{"formula": "trigonal SiGe", "sg": "P3m1", "xc": "PET-OMat-S (machine-learned potential)", "conventional cell volume [Å³]": 131.9, "number of formula units Z": 3}
{"formula": "rhombohedral Y2Co3Al", "sg": "R-3m", "xc": "DFT (r2SCAN)", "conventional cell volume (hexagonal axes) [Å³]": 906.1, "number of atoms in the cell": 54}
{"formula": "trigonal titanium disulphide (TiS2)", "sg": "P-3m1", "xc": "DFT-LDA", "conventional cell volume (3 atoms) [Å³]": 52.16}
{"formula": "monoclinic Na10CuAgAs4", "sg": "P2/m", "xc": "PBEsol+D3", "conventional cell volume (16 atoms) [Å³]": 351.1, "volume per atom [Å³]": 21.94}
{"formula": "trigonal Rb4SeS3", "sg": "P31m", "xc": "r2SCAN+rVV10", "conventional cell volume [Å³]": 837.6, "number of formula units Z": 3}
{"formula": "tetragonal Pb2ZrSnO6", "sg": "P4/mmm", "xc": "DFT (PBEsol)", "conventional cell volume [Å³]": 138.6, "number of formula units Z": 1, "volume per atom [Å³]": 13.86}
{"formula": "hexagonal WMo3Se8", "sg": "P-6m2", "xc": "rev-vdW-DF2", "conventional cell volume [Å³]": 246.3, "number of atoms in the cell": 12}
{"formula": "Fe", "sg": "I4/mmm", "xc": "DFT (PBE)", "conventional cell volume (2 atoms) [Å³]": 21.53, "volume per atom [Å³]": 10.76}
{"formula": "TaReSi", "sg": "P-62m", "xc": "r2SCAN+rVV10", "conventional cell volume [Å³]": 131.8, "number of formula units Z": 3, "volume per atom [Å³]": 14.64}
{"formula": "β-niobium monohydride", "xc": "r2SCAN+rVV10", "conventional cell volume [Å³]": 83.70, "number of atoms in the cell": 8, "volume per atom [Å³]": 10.46}
{"formula": "LaAlSc2O6", "sg": "P4/mmm", "xc": "DFT (r2SCAN)", "conventional cell volume (10 atoms) [Å³]": 129.7}
{"formula": "orthorhombic LuTiNO2", "sg": "I212121", "xc": "hybrid DFT (HSE06)", "conventional cell volume [Å³]": 224.8, "number of atoms in the cell": 20, "volume per atom [Å³]": 11.24}
{"formula": "trigonal AlSbSe2Te", "sg": "P3m1", "xc": "HSE06+D3(BJ)", "conventional cell volume (5 atoms) [Å³]": 119.8}
{"formula": "AuBe5-type HfNi5", "xc": "DFT (r2SCAN)", "conventional cell volume (24 atoms) [Å³]": 289.9}
{"formula": "monoclinic Tl8Ti8W7SeO40F8", "sg": "C2", "xc": "r2SCANh", "conventional cell volume [Å³]": 2121, "number of formula units Z": 2, "volume per atom [Å³]": 14.73}
{"formula": "tetragonal Li2MgZnAs2", "sg": "P-4m2", "xc": "DFT (r2SCAN)", "conventional cell volume [Å³]": 110.2, "number of atoms in the cell": 6, "volume per atom [Å³]": 18.36}
{"formula": "orthorhombic TiPd3Au2", "sg": "Cmmm", "xc": "EAM (force field)", "conventional cell volume (12 atoms) [Å³]": 193.9}
{"formula": "Cd2SSe", "sg": "R-3m", "xc": "TPSS", "conventional cell volume (hexagonal axes) [Å³]": 263.3, "number of formula units Z": 3}
{"formula": "orthorhombic In2Ga2SbAs2P", "sg": "Pmm2", "xc": "DFT (PBE)", "conventional cell volume [Å³]": 218.7, "number of atoms in the cell": 8, "volume per atom [Å³]": 27.33}
{"formula": "Tl2CuCdF6", "sg": "I4/mmm", "xc": "DFT (r2SCAN)", "conventional cell volume [Å³]": 310.6, "number of formula units Z": 2}
{"formula": "TaSi4C5", "sg": "Imm2", "xc": "DFT (PBE)", "conventional cell volume (20 atoms) [Å³]": 225.4}
{"formula": "Zr2Re3Co", "sg": "R-3m", "xc": "DFT (r2SCAN)", "conventional cell volume (hexagonal axes, 18 atoms) [Å³]": 299.0}
{"formula": "rhombohedral YAgOS", "sg": "R3m", "xc": "DFT (PBEsol)", "conventional cell volume (hexagonal axes, Z = 3) [Å³]": 203.5}
{"formula": "tetragonal HfGeSe", "sg": "P4/nmm", "xc": "DFT (r2SCAN)", "conventional cell volume [Å³]": 112.9, "number of formula units Z": 2}